DFT results

1. Al$_3$Pt$_2$RuTh$_3$ (P-62m, no. 189): DFT (r2SCAN) cell volume V (9 atoms) 189.4 Å³, volume per atom 21.04 Å³
2. PbMg$_2$Se$_4$ (I-42m, no. 121): MS-PBEl unit cell volume (Z = 2) 431.7 Å³
3. AlLaN$_2$ (P2$_1$/c, no. 14): DFT (r2SCAN) unit cell volume (Z = 4) 235.8 Å³, volume per atom 14.74 Å³
4. Pd$_3$Ti$_2$ (C2/m, no. 12): SevenNet-l3i5 (machine-learned potential) unit cell volume (10 atoms) 155.3 Å³, volume per atom 15.53 Å³
5. GaInSe$_2$ (P-6m2, no. 187): PBE+D3 conventional cell volume 219.2 Å³, number of formula units Z 2
6. FeNiBeSi (F-43m): DFT (r2SCAN) conventional cell volume (Z = 4) 155.5 Å³
7. WTiMgBa$_3$O$_9$ (P6$_3$mc, no. 186): hybrid DFT (HSE06) cell volume V 411.9 Å³, number of formula units Z 2
8. MgCa$_4$La (P4/mmm, no. 123): SevenNet-0 (machine-learned potential) cell volume 228.6 Å³, number of atoms in the cell 6
9. Cs2TeO2F4 (I4/mmm): hybrid DFT (HSE06) (remark: doubtful: two programs disagree under PBEsol) unit cell volume 404.0 Å³, number of formula units Z 2
10. wurtzite InP (P63mc): CHGNet 0.3.0 (machine-learned potential) volume of the conventional unit cell (4 atoms) 105.7 Å³, volume per atom 26.41 Å³
11. ScBC (P6$_3$/mmc, no. 194): rev-vdW-DF2 cell volume (Z = 2) 53.16 Å³, volume per atom 8.860 Å³
12. V6Zn2C (I4/mmm): vdW-DF3-opt1 cell volume V (Z = 2) 223.7 Å³
13. ThPbTe (P4/nmm, no. 129): r2SCAN+rVV10 conventional cell volume (6 atoms) 182.7 Å³
14. Cu$_2$BaO$_4$ (I4$_1$/a, no. 88): PET-OMat-S (machine-learned potential) unit cell volume (28 atoms) 385.4 Å³, volume per atom 13.76 Å³
15. Ca (calcium) (P6$_3$/mmc, no. 194): r2SCAN+rVV10 cell volume (10 atoms) 428.5 Å³, volume per atom 42.85 Å³
16. AlZn$_2$BaSi (Imm2, no. 44): DFT (r2SCAN) conventional cell volume 212.7 Å³, number of atoms in the cell 10
17. SrLaGaO$_4$ (strontium lanthanum gallate) (I4mm, no. 107): DFT-PBEsol unit cell volume (Z = 2) 184.3 Å³
18. AlGaP2 (P-4m2): revPBE unit-cell volume (4 atoms) 85.64 Å³
19. Al$_2$Ga$_3$YN$_6$ (P-4m2, no. 115): DFT (r2SCAN) unit cell volume 144.4 Å³, number of atoms in the cell 12
20. Ag$_5$Th (F-43m, no. 216): DFT (r2SCAN) volume of the conventional unit cell 480.2 Å³, number of atoms in the cell 24, volume per atom 20.01 Å³
21. TiRh3 (Pm-3m): LAK cell volume V (4 atoms) 58.49 Å³
22. GaWNb$_6$ (Pm-3, no. 200): DFT (r2SCAN) unit cell volume 139.5 Å³, number of formula units Z 1
23. LiTa3O8 (C2/c): r2SCANh cell volume 546.2 Å³, number of atoms in the cell 48
24. Fe3GaAl2 (Pmmm): DFT (r2SCAN) conventional cell volume (Z = 1) 75.78 Å³
25. Pb$_4$Pt (Ccce, no. 68): MACE-MPA-0 (machine-learned potential) cell volume V 572.4 Å³, number of atoms in the cell 20
26. TiZr$_2$HfTe$_8$ (P2/m, no. 10): r2SCAN+D3(BJ) unit cell volume 357.3 Å³, number of formula units Z 1
27. WYC$_2$ (Pnma, no. 62): DFT (r2SCAN) cell volume V (Z = 4) 208.3 Å³
28. Ni$_3$Co$_3$Pd$_2$Fe (P31m, no. 157): PET-OMat-S (machine-learned potential) unit-cell volume (9 atoms) 107.1 Å³
29. Zn$_2$Ag$_2$O$_5$ (P1, no. 1): DFT (r2SCAN) unit cell volume 830.3 Å³, number of formula units Z 7, volume per atom 13.18 Å³
30. Co2PdPt (P-1): PET-OMat-S (machine-learned potential) cell volume 107.2 Å³, number of formula units Z 2
31. PdNb$_2$Ta$_8$ (C2/m, no. 12): PET-OMat-S (machine-learned potential) volume of the conventional unit cell 395.8 Å³, number of atoms in the cell 22
32. SnCs$_2$As$_2$ (Ibam, no. 72): r2SCAN+rVV10 cell volume V 785.2 Å³, number of atoms in the cell 20, volume per atom 39.26 Å³